Simulation summary

crystal & system & functional & remark & result & expt. \\
\hline
film of Bi(0001) on Nb$_{2}$O$_{5}$(111) & - & r2SCAN+rVV10 with HSE06 band edges & - & φ$_{Bn}$ 0.56 eV & - \\
R$\bar{3}$c TeO$_{3}$(11$\bar{2}$0) covered by Pmmn Cu$_{3}$Sn(001) & - & r2SCAN+rVV10 with HSE06 band edges & this method failed a lab check: a barrier's change between two metals on one substrate & φ$_{Bn}$ -0.19 eV; φ$_{Bp}$ 3.34 eV & - \\
Pmc2$_{1}$ AlGaN$_{2}$(010) [wurtzite (10-10)] covered by Im$\bar{3}$m Mo(100) & - & r2SCAN+rVV10 with HSE06 band edges & this method failed a lab check: a barrier's change between two metals on one substrate & φ$_{Bn}$ 1.55 eV; φ$_{Bp}$ 2.84 eV & - \\
Ga-doped PtGe$_{2}$(100)/Ge(001) interface (Ga on Ge site) & 2D concentration of 1.55×10¹⁴ atoms per cm² & r²SCAN & the Fermi level reaches a band edge; an idealized interface; this method failed its lab check & Schottky barrier height for electrons 0.48 eV; p-type SBH -0.13 eV & - \\
Au(001)/GaAs(001) interface with Se on the As site & 2D concentration of 1.56×10¹⁴ atoms per cm² & HSE & a lone dopant may differ; an idealized interface; the same calculation in r2SCAN failed its lab check on Si and Ge & Schottky barrier height for electrons 0.49 eV; p-type SBH 0.86 eV & - \\
4H-SiC–Ga$_{0.6}$Er$_{0.4}$O$_{1.09}$N$_{0.27}$ interface & - & r2SCAN with hybrid band edges & a learned potential made the glass; this method failed a lab check: barrier for electrons; 4f levels left out & conduction band discontinuity (Ga$_{0.6}$Er$_{0.4}$O$_{1.09}$N$_{0.27}$ minus 4H-SiC) -0.617 eV & - \\
I4/mmm Sr$_{4}$As$_{2}$O(001) covered by I4/mcm Fe$_{2}$B(001) & - & r2SCAN+rVV10 with HSE06 band edges & this method failed a lab check: a barrier's change between two metals on one substrate & φ$_{Bn}$ 0.234 eV; φ$_{Bp}$ 1.51 eV & - \\
R$\bar{3}$m Ba$_{3}$P$_{2}$O$_{8}$(0001) covered by P6/mmm ScB$_{2}$(0001) & - & r2SCAN+rVV10 with HSE06 band edges & this method failed a lab check: a barrier's change between two metals on one substrate & φ$_{Bn}$ 5.89 eV; φ$_{Bp}$ 1.17 eV & - \\
GaN–Al$_{0.8}$Sc$_{0.2}$O$_{1.29}$N$_{0.14}$ interface & - & r2SCAN with hybrid band edges & a learned potential made the glass; this method failed a lab check: barrier for electrons & conduction band discontinuity (Al$_{0.8}$Sc$_{0.2}$O$_{1.29}$N$_{0.14}$ minus GaN) 2.17 eV & - \\
F$\bar{4}$3m ZnS(100) covered by P6$_{3}$/mmc Ho(10$\bar{1}$0) & - & r2SCAN+rVV10 with HSE06 band edges & this method failed a lab check: a barrier's change between two metals on one substrate; 4f levels left out & φ$_{Bn}$ 1.39 eV; φ$_{Bp}$ 2.01 eV & - \\
Fm-3m Al(100) on F-43m SiC(110) & - & r2SCAN+rVV10 with HSE06 band edges & this method failed a lab check: a barrier's change between two metals on one substrate & φ$_{Bn}$ 0.490 eV; φ$_{Bp}$ 1.73 eV & Al on SiC: Schottky barrier for electrons = 1.3 eV (300 K, n-type, highest reported value); Al on SiC (6H): Schottky barrier for holes = 1.71 eV (p-type, I-V) \\
Y3Si5 on InP(001) & - & r2SCAN with HSE06 band edges & this method failed a lab check: a barrier's change between two contacts on one III–V crystal; this method failed a lab check: a barrier's change between two nitrides or other such compounds on Si or Ge & φ$_{Bn}$ 0.19 eV; φ$_{Bp}$ 1.15 eV & - \\
YGa2 on Si(001) & - & r2SCAN with HSE06 band edges & this method failed its lab check & φ$_{Bn}$ 0.18 eV; φ$_{Bp}$ 0.94 eV & - \\
film of Pt(001) on La-terminated La$_{2}$SiO$_{5}$(010) & - & r2SCAN+rVV10 with HSE06 band edges & - & φ$_{Bn}$ 3.43 eV & - \\
Pnma LaAsTe(101) covered by Fm$\bar{3}$m TaN(100) & - & r2SCAN+rVV10 with HSE06 band edges & this method failed a lab check: a barrier's change between two metals on one substrate & φ$_{Bn}$ 0.14 eV & - \\
c-BN(110) contacted by YRh$_{2}$ & - & r2SCAN with HSE06 band edges & this method failed its lab check & φ$_{Bn}$ 2.54 eV; φ$_{Bp}$ 3.25 eV & - \\
NbSe$_{2}$/single-layer α-In$_{2}$Se$_{3}$ (octahedral In down) contact & - & r2SCAN+rVV10 with HSE06 band edges & this method failed a lab check: a barrier's change between two contacts, against spectra & φ$_{Bn}$ 0.377 eV; φ$_{Bp}$ 1.16 eV & - \\
Im-3m Ta(100) on Fm-3m SrO(100) & - & r2SCAN+rVV10 with HSE06 band edges & this method failed a lab check: a barrier's change between two metals on one substrate & φ$_{Bn}$ 0.426 eV; φ$_{Bp}$ 4.35 eV & - \\
Imma Zn$_{2}$SnO$_{4}$(010) [spinel (110)] covered by Fm$\bar{3}$m HoAs(100) & - & r2SCAN+rVV10 with HSE06 band edges & this method failed a lab check: a barrier's change between two metals on one substrate; 4f levels left out & φ$_{Bn}$ 0.00 eV; φ$_{Bp}$ 2.82 eV & - \\
GaN–Lu$_{0.9}$Ti$_{0.1}$O$_{1.55}$ interface & - & r2SCAN with hybrid band edges & a learned potential made the glass; this method failed a lab check: barrier for electrons & conduction band discontinuity (Lu$_{0.9}$Ti$_{0.1}$O$_{1.55}$ minus GaN) 1.41 eV & - \\
P6$_{3}$/m Ba$_{4}$Ta$_{2}$O$_{9}$(0001) covered by I4/mmm TiH$_{2}$(101) & - & r2SCAN+rVV10 with HSE06 band edges & this method failed a lab check: a barrier's change between two metals on one substrate & φ$_{Bn}$ 4.75 eV; φ$_{Bp}$ 0.85 eV & - \\
YIr on InGaAs2(110) & - & r2SCAN with HSE06 band edges & this method failed its lab check & φ$_{Bn}$ -0.32 eV; φ$_{Bp}$ 0.84 eV & - \\
ErAu2 on GaAs(001) & - & r2SCAN with HSE06 band edges & this method failed its lab check; 4f levels left out & φ$_{Bn}$ 0.23 eV; φ$_{Bp}$ 1.00 eV & - \\
C2/c SrAl$_{4}$O$_{7}$(100) covered by P6$_{3}$/mmc Re(10$\bar{1}$0) & - & r2SCAN+rVV10 with HSE06 band edges & this method failed a lab check: a barrier's change between two metals on one substrate & φ$_{Bn}$ 1.53 eV; φ$_{Bp}$ 4.06 eV & - \\
P2$_{1}$/c ZrO$_{2}$(110) covered by P$\bar{6}$m2 WC(10$\bar{1}$0) & - & r2SCAN+rVV10 with HSE06 band edges & this method failed a lab check: a barrier's change between two metals on one substrate & φ$_{Bn}$ 2.10 eV; φ$_{Bp}$ 3.10 eV & - \\
Ge(110) contacted by TaB & - & r2SCAN with HSE06 band edges & this method failed its lab check & φ$_{Bn}$ 0.36 eV; φ$_{Bp}$ 0.29 eV & - \\
O-terminated diamond(110) contacted by YCu$_{2}$ & - & r2SCAN with HSE06 band edges & this method failed its lab check & φ$_{Bn}$ 3.38 eV; φ$_{Bp}$ 1.92 eV & - \\
F-terminated diamond(110) contacted by Ni$_{5}$Ga$_{3}$ & - & r2SCAN with HSE06 band edges & this method failed its lab check & φ$_{Bn}$ 0.70 eV; φ$_{Bp}$ 4.59 eV & - \\
Fm-3m Al(110) on Pnma YScO3(001) & - & r2SCAN+rVV10 with HSE06 band edges & this method failed a lab check: a barrier's change between two metals on one substrate & φ$_{Bn}$ 3.01 eV; φ$_{Bp}$ 3.30 eV & - \\
Rh3Te2 on AlN(0001) & - & r2SCAN with HSE06 band edges & this method failed its lab check & φ$_{Bn}$ 2.28 eV; φ$_{Bp}$ 3.33 eV & - \\
Ga$_{2}$AsSb(110) contacted by ZrGe$_{2}$ & - & r2SCAN with HSE06 band edges & this method failed a lab check: a barrier's change between two contacts on one III–V crystal; this method failed a lab check: a barrier's change between two nitrides or other such compounds on Si or Ge & φ$_{Bn}$ 0.0615 eV; φ$_{Bp}$ 0.350 eV & - \\
F$\bar{4}$3m BeTe(100) covered by Fm$\bar{3}$m Ag(100), lattice match 2 & - & r2SCAN+rVV10 with HSE06 band edges & this method failed a lab check: a barrier's change between two metals on one substrate & φ$_{Bn}$ 1.87 eV; φ$_{Bp}$ 0.511 eV & - \\